hybrid DFT (HSE06) gives a carbon dopant on an oxygen site in rutile SnO2 (space group P42/mnm) (remark: C_O(+6) may not be converged; the host may rearrange around C_O(+6); shallow levels aren't counted) a max. stable charge state of 6 e.
HSE12s gives HfAuAg (space group I4mm) a calculated band gap E_g of 0.00 eV.